We ran r²SCAN with HSE06 band edges on Zn_Ga in Ga2 S3 in Imm2 (remark: further charges may be stable) and found that its number of unpaired electrons per defect of charge 0 is 1 and its number of unpaired electrons per defect of charge -1 is 0.00. When Gd3 O7 Sb1 in Cmcm is calculated with r²SCAN shifted to the HSE06 gap, the zero-frequency electronic refractive index is 1.98, the ion-clamped dielectric constant is 3.90, the refractive index at 589 nm is 2.01, the optical birefringence (λ → ∞) is 0.008, the Δn at 589 nm is 0.008 and the Abbe value is 42.